Computed values

Calculations on rhombohedral Hf3VZn8 (No. 160) with DFT (r2SCAN) yield a magnetic moment at the V site of 2.49 Bohr magnetons.

Calculations on Ga and La on each other's sites in orthorhombic LaGaO3 (No. 62) (charge: 0) with DFT (r2SCAN) yield a formation energy of a pair of neighbouring anti-site defects of 5.13 eV.

With DFT (r2SCAN), we obtain for Zn4Ga (R-3m) an electric field gradient V_zz at Ga of -4.10 ×10²¹ V/m², a Ga quadrupolar asymmetry parameter η_Q of 0.00, a size of the Ga NMR quadrupolar coupling C_Q of 16.9 MHz and a highest ν_NQR(Ga) of 8.47 MHz.

With DFT (r2SCAN), we obtain for hexagonal Hf5Sn3 (No. 193) a real part of the dielectric function at 633 nm of 9.0 and an imaginary part of the dielectric function at 633 nm of 27.

Calculations on MgCdO2 (R-3m) with r2SCANh yield a calculated direct gap E_g^dir of 3.37 eV, a calculated electronic band gap E_g with SOC included of 2.90 eV, a calculated density of 6.32 g/cc and a decomposition energy ΔE_d (compound minus competing phases) of 61 meV per atom.

With DFT (PBEsol), we obtain for orthorhombic K2SrCdBiSb (No. 24) a lowest optical-branch frequency at the BZ center (negative for an imaginary mode) of 43.98 cm⁻¹.

Calculations on a Ca antisite on the Ga site in monoclinic CaGa2O4 (reduced coordinates (0.3, 0.1, 0.89), position 4e) with r2SCAN with HSE06 band edges (remark: further charges may be stable) yield an emission FWHM at 300 K for electron capture in charge state 0 of 0.74 eV.

With DFT (r2SCAN), we obtain for MoTi4C5 (I4/m) a DOS near E_F (about ±0.2 eV) of 0.283 states/eV per atom.